Simulation summary

Formula & Symmetry & Functional & Result \\
\hline
Nb & Im-3m & revPBE & unit cell volume 36.53 Å³; number of atoms in the cell 2 \\
orthorhombic copper germanium selenide & - & r²SCAN & unit cell volume (12 atoms) 258.9 Å³ \\
Zn3ZrS5 & Pmma & r2SCAN+rVV10 & unit cell volume 362.9 Å³; number of formula units Z 2 \\
monoclinic Zr2S5 & P21/m & r2SCAN+rVV10 & unit cell volume (Z = 4) 611.2 Å³; volume per atom 21.83 Å³ \\
orthorhombic Sn2ZrSc3 & Cmmm & r²SCAN & unit cell volume 274.7 Å³; number of formula units Z 2; volume per atom 22.89 Å³ \\
Y3CdN & P4/mmm & r²SCAN & unit cell volume 111.9 Å³; number of formula units Z 1 \\
trigonal NaK2Cl3 & P-3m1 & PBE & unit cell volume (Z = 1) 173.8 Å³ \\
monoclinic Nb2TiSi3Ge3 & C2 & r²SCAN & unit cell volume 273.4 Å³; number of atoms in the cell 18 \\
orthorhombic Na3Ti2O10P2F & Fmm2 & r²SCAN & unit cell volume (72 atoms) 872.6 Å³ \\
Ge4Sn2S4TeSe & Cm & HSEsol & unit cell volume 547.6 Å³; number of formula units Z 2; volume per atom 22.82 Å³ \\
LiNbIrSn & F-43m & r²SCAN & unit cell volume 257.0 Å³; number of atoms in the cell 16; volume per atom 16.06 Å³ \\
Al3H9S2O15 & R3m & r2SCAN+rVV10 & unit cell volume (hexagonal axes, Z = 3) 714.3 Å³ \\
orthorhombic Hg3Sb & Pmmm & SCAN & unit cell volume 102.6 Å³; number of formula units Z 1 \\
O'3-NaNiO2 & C2/m & HSE06 & unit cell volume 78.32 Å³; number of atoms in the cell 8 \\
tetragonal germanium monoxide (GeO) & P4/nmm & optB86b-vdW & unit cell volume (4 atoms) 56.89 Å³ \\
SrPtGa6 & P4/mmm & MACE-MPA-0 (machine-learned potential) & unit cell volume (8 atoms) 162.5 Å³; volume per atom 20.32 Å³ \\
Sc2YN3 & Cmcm & HSE06 & unit cell volume (24 atoms) 298.8 Å³; volume per atom 12.45 Å³ \\
MgPb5Cu4In4 & C2/m & PET-OMat-S (machine-learned potential) & unit cell volume 677.1 Å³; number of formula units Z 2; volume per atom 24.18 Å³ \\
monoclinic NbBiO3Cl2 & C2/m & HSE06+D3 & unit cell volume (28 atoms) 518.6 Å³ \\
monoclinic Ni2CuO4 & P2/m & r²SCAN & unit cell volume (Z = 1) 70.49 Å³ \\
orthorhombic CdCaBaSb2 & Cmc21 & r²SCAN & unit cell volume 669.3 Å³; number of atoms in the cell 20; volume per atom 33.47 Å³ \\
tetragonal BaRa2I6 & I4/mmm & r2SCAN+rVV10 & unit cell volume (Z = 2) 876.6 Å³ \\
orthorhombic MoWSe4 & Pmma & r2SCAN+D4 & unit cell volume 251.2 Å³; number of formula units Z 2 \\
Cs6OTe2 & P-3m1 & PBEsol & unit cell volume (9 atoms) 366.4 Å³ \\